| Formula | Symmetry | Case | Method | Lattice thermal conductivity within one 100 nm grain (a) [W/(m K)] | Lattice thermal conductivity within one 100 nm grain (b) [W/(m K)] | Lattice thermal conductivity within one 100 nm grain (c) [W/(m K)] |
|---|---|---|---|---|---|---|
| Sr2NI | R-3m | T/K = 300 | r2SCAN+rVV10 | 3.0 | 3.0 | 1.9 |
| vanadium oxide V3O7 | Pmmn | T/K = 600 | r2SCAN+U+rVV10 | 4.8 | 3.1 | 1.9 |
| AgFeS2 | I-42d | at 300 K | r2SCAN | 0.86 | 0.86 | 0.77 |
| strontium uranium oxide SrUO4 | Pbcm | T/K = 300 | r2SCAN | 1.4 | 2.0 | 2.3 |
| magnesium tungsten nitride Mg3WN4 | Pmn21 | T/K = 300 | r2SCAN | 15 | 10 | 19 |
| BaBi2Ga2O7 | C2 | at 600 K | r2SCAN | 0.89 | 0.79 | 0.71 |
| MgSiP2 | Pna21 | T/K = 600 | r2SCAN | 5.2 | 5.8 | 5.2 |
| Y6PtO12 | R-3 | at 300 K | r2SCAN | 2.9 | 2.9 | 3.3 |